DFT results

## RuIrNi2Al4 (space group R-3m), (11-20) surface, 6.2 Å film
HSE06 results
average DOS within approximately ±0.2 eV of the Fermi level: 0.347 states/eV per atom

## monoclinic fergusonite LuNbO₄, +2.4% [100] uniaxial strain, lateral dimensions fixed
r²SCAN results
lowest zone-center optical phonon frequency (negative if imaginary): 108.1 cm-1
average high-frequency dielectric constant: 4.559
directionally averaged long-wavelength refractive index: 2.135